Simulation summary

Compound & Space group & Method & net spin moment [μ_B/atom] & experimental value \\
\hline
BiMgNi2O6 & R3 & r2SCAN+U & 0.30 & - \\
Y5Se5S2 & C2/m & r2SCAN+rVV10 & 0.00 & - \\
rock-salt MgS & Fm$\bar{3}$m, cubic & DFT-r2SCAN & 0.00 & - \\
MgTi$_3$S$_6$ & P$\bar{3}$m1, trigonal & r2SCAN+rVV10 & 0.19 & - \\
Pu$_4$PI$_5$ & C2/m, monoclinic & r2SCAN+U & 0.00 & - \\
VAuGa$_2$ & P4/mmm, tetragonal & DFT-r2SCAN & 0.00 & - \\
B20 MnSi & P213 & DFT-r2SCAN & 1.01 & saturation moment per atom 0.2 μB (below Curie temperature) \\
La5Co2Al2 & Pbam & DFT-r2SCAN & 0.00 & - \\